CaRuO$_4$ [I4$_1$/a, #88] by PBEsol -> lowest optical phonon at the zone centre (negative if imaginary) 41.89 cm⁻¹
SrAg2Y [Fm-3m] by HSE06 -> lowest optical phonon at the zone centre (negative if imaginary) 58.12 cm⁻¹
Zr$_3$SeS$_5$ [R3, #146], -1% biaxial strain in the (0001) plane by HSE06+D3 -> lowest optical phonon at the zone centre (negative if imaginary) 66.15 cm⁻¹
WV$_2$Ru$_5$ [Fmm2, #42] by PET-OMAD-S (machine-learned potential) -> lowest optical phonon at the zone centre (negative if imaginary) 96.77 cm⁻¹
Cd$_3$Hg$_2$Se$_2$Te$_3$ [R3m, #160] by Stillinger-Weber (force field) -> lowest optical phonon at the zone centre (negative if imaginary) 26.66 cm⁻¹
ordered Rb0.5K2.5P [P3m1, no. 156], biaxial ε∥ = +0.75%, (0001) plane by Hartree-Fock -> lowest optical phonon at the zone centre (negative if imaginary) 48.29 cm⁻¹
RuNiCuAl$_2$ [I4mm, #107] by SevenNet-l3i5 (machine-learned potential) -> lowest optical phonon at the zone centre (negative if imaginary) 113.1 cm⁻¹
CdZnHg$_2$STe$_3$ [Amm2, #38] by Stillinger-Weber (force field) -> lowest optical phonon at the zone centre (negative if imaginary) 43.98 cm⁻¹
Rb$_2$NaCaF$_6$ [Fm-3m, #225], at 6 GPa by r2SCAN -> lowest optical phonon at the zone centre (negative if imaginary) -43.46 cm⁻¹
K$_3$La$_3$S$_3$Te$_2$Se [Cm, #8] by r2SCAN -> lowest optical phonon at the zone centre (negative if imaginary) 63.61 cm⁻¹, mean electronic relative permittivity 4.924, long-wavelength refractive index (mean over directions) 2.219
W$_2$Mo$_2$S$_7$Se [P3m1, #156], +1.5% biaxial strain in the (0001) plane, other dimensions held by GFN1-xTB (tight binding) (remark: doubtful: it relaxed to a cell whose proportions differ from the given one's by over 8%) -> lowest optical phonon at the zone centre (negative if imaginary) 13.84 cm⁻¹
Sc$_2$BiSe [Pmmn, #59] by PET-MAD-S 1.6 (machine-learned potential) -> lowest optical phonon at the zone centre (negative if imaginary) 16.67 cm⁻¹
BaCuGe$_3$ [I4mm, #107] by r2SCAN -> lowest optical phonon at the zone centre (negative if imaginary) 100.5 cm⁻¹
ScHfIrCu [F-43m, #216] by MACE-MPA-0 (machine-learned potential) -> lowest optical phonon at the zone centre (negative if imaginary) 72.95 cm⁻¹
Ba$_4$Zn$_3$AgGe$_4$ [I-42m, #121] by optB88-vdW -> lowest optical phonon at the zone centre (negative if imaginary) 56.14 cm⁻¹
AgCu2Ga [P4/mmm], on the lattice of RhCu2Ga by r2SCAN (remark: doubtful: differences from other cells or methods may come from unequal k-meshes, smearings or other settings) -> lowest optical phonon at the zone centre (negative if imaginary) 109.2 cm⁻¹
ZrSn [Cmcm, #63] by PET-OMat-S (machine-learned potential) -> lowest optical phonon at the zone centre (negative if imaginary) 64.66 cm⁻¹
ZrHfZn4 [F-43m] by r2SCAN -> lowest optical phonon at the zone centre (negative if imaginary) 105.7 cm⁻¹
CdHgSSe [P3m1, #156] by PET-OMat-S (machine-learned potential) -> lowest optical phonon at the zone centre (negative if imaginary) 18.42 cm⁻¹
Zr$_5$Co [P4/mmm, #123] by r2SCAN -> lowest optical phonon at the zone centre (negative if imaginary) 56.59 cm⁻¹
L21 TaNi$_2$Al, -0.5% biaxial strain in the (001) plane by r2SCAN -> lowest optical phonon at the zone centre (negative if imaginary) 126.2 cm⁻¹
MgCd$_3$S$_4$ [P3m1, #156] by r2SCAN -> lowest optical phonon at the zone centre (negative if imaginary) 35.76 cm⁻¹, mean lattice thermal conductivity at 300 K 10.29 W/(m K), lattice thermal conductivity across the c axis at 300 K 11.63 W/(m K), mean lattice thermal conductivity at 300 K with a single isotope of each element 10.69 W/(m K)
ScAgCuIn [F-43m, #216] by PBEsol -> lowest optical phonon at the zone centre (negative if imaginary) 105.0 cm⁻¹, electron-phonon coupling constant λ 0.329, electrons' mean free path at 300 K 8.329 nm
As$_4$O$_5$ [P2$_1$/m, #11] by rVV10 -> lowest optical phonon at the zone centre (negative if imaginary) 24.81 cm⁻¹
cadmium nitride [C2/m, #12], on the lattice of Ca3N2 by r2SCAN -> lowest optical phonon at the zone centre (negative if imaginary) -103.7 cm⁻¹
BaMgBiH [P3m1, #156] by PBEsol -> lowest optical phonon at the zone centre (negative if imaginary) 76.61 cm⁻¹, mean electronic relative permittivity 10.66, long-wavelength refractive index (mean over directions) 3.265
ZrPt$_2$Se$_4$Te$_2$ [P-3m1, #164] by rVV10 -> lowest optical phonon at the zone centre (negative if imaginary) 25.04 cm⁻¹
Pd$_2$AuAl [P4/mmm, #123] by LDA -> lowest optical phonon at the zone centre (negative if imaginary) 95.45 cm⁻¹
BaCaZnBi$_2$ [Cmc2$_1$, #36] by r2SCAN -> lowest optical phonon at the zone centre (negative if imaginary) 42.53 cm⁻¹, mean lattice thermal conductivity at 300 K 1.465 W/(m K), mean lattice thermal conductivity at 300 K with a single isotope of each element 1.474 W/(m K)
chromium monoboride [Cmcm, #63] by LDA -> lowest optical phonon at the zone centre (negative if imaginary) 292.8 cm⁻¹
La$_2$Y$_2$PSbBi$_2$ [P2/m, #10] by PET-MAD-S 1.6 (machine-learned potential) -> lowest optical phonon at the zone centre (negative if imaginary) 53.74 cm⁻¹
Nb$_2$TaMo$_3$ [Cmm2, #35] by PET-OMAD-S (machine-learned potential) -> lowest optical phonon at the zone centre (negative if imaginary) 56.48 cm⁻¹